Hf3Ni4Ge4 (space group Immm) was studied in r²SCAN, where its C44 equals 92.8 GPa, its C55 equals 85.9 GPa and its C66 equals 117 GPa.
In3Te4 (space group R-3m, rhombohedral) was studied in r2SCAN+rVV10, where its reflectivity at 450 nm equals 50 %, its reflectivity at 550 nm equals 42 %, its reflectivity at 633 nm equals 43 % and its reflectivity at 650 nm equals 43 %.
Bi2MgTe4 (space group R-3m) was studied in r2SCAN+rVV10 shifted to the HSE06 gap, where its static refractive index n(0) equals 3.93, its high-frequency relative permittivity equals 15.5, its index of refraction n for 589 nm light equals 5.57, its long-wavelength Δn equals 0.088, its birefringence (λ = 589 nm) equals 0.545 and its direct optical absorption onset E_onset at 1 μm⁻¹ equals 1.64 eV.
Cu2CoAlO4 (space group P-3m1) was studied in r²SCAN, where its ΔHf equals -1.71 eV/atom.
Within r²SCAN, BaAl2Sb2O7 (space group R32) is found to have a C11 of 124 GPa, a C12 of 56.5 GPa, a C13 of 31.7 GPa, a C33 of 83.2 GPa, a C44 of 14.9 GPa and a C14 of 2.1 GPa.
Within r2SCAN+rVV10 shifted to the HSE06 gap, KCmSiS4 (space group P21, monoclinic) is found to have a static refractive index n(0) of 2.19, a high-frequency relative permittivity of 4.78, an index of refraction n for 589 nm light of 2.27, a long-wavelength Δn of 0.086, a birefringence (λ = 589 nm) of 0.103 and an Abbe number Vd of 20.
Within HSE06+BSE, TiGeO4 (space group C2/m, monoclinic) (C2/m chemical order, 25% hetero-pairs) is found to have a binding energy of the first direct exciton of 0.908 eV, a lowest bright exciton energy of 4.015 eV, a strong optical absorption onset E_onset at 10 μm⁻¹ of 3.878 eV, a 589 nm reflectivity of 14.58 % and an index of refraction n for 589 nm light of 2.235.
BeLa2BaS5 (space group P21/c, monoclinic) was studied in r²SCAN, where its E_above_hull equals 0.0 meV per atom, its atomization energy per atom equals 5.42 eV/atom and its density equals 4.64 g/cm3.
Within r²SCAN, BaAg4Ga2 (space group Cmmm) is found to have an imaginary part of the interband dielectric function at 3 eV of 7.2 and an imaginary part of the interband dielectric function at 5 eV of 4.5.
Within r²SCAN, CuGa5Se8 (space group P-42m) is found to have a K/G of 1.67, a longitudinal sound velocity of 3.98 km/s, a S-wave velocity VS of 2.30 km/s, a mean sound velocity vm of 2.55 km/s, a Debye temperature of 264 K and a κL,min of 0.58 W/(m·K).
Zr3AlN (space group Cmcm) was studied in r²SCAN, where its C44 equals 93.6 GPa, its C55 equals 113 GPa and its C66 equals 127 GPa.
HgMgS2 (space group P3m1, trigonal) was studied in PET-OMAD-S (machine-learned potential), where its incompressibility equals 57 GPa.